Calculated properties

- CrPd₅Cu₂ [I4/mmm]: BEEF-vdW (remark: not the ground state) net moment 0.4 μB per atom
- Zr₂Sn₂PtS₁₀ [P-3m1]: LAK (remark: doubtful: it includes the strain energy of another functional's geometry) energy of formation -1.0 eV per atom
- Li3YTe3 [R-3]: HSE calculated band gap 2.5 eV
- Cu3NiSiS5 [P1], wavelength: 555, thickness: 200: r²SCAN least plasma energy over polarisations 0.75 eV, ratio of the second-greatest to the greatest of the three principal plasma energies 0.82, reflectance at 555 nm 10 %, plasmonic quality −ε1/ε2 at 555 nm 0.00, lightness L* 40, redness a* 7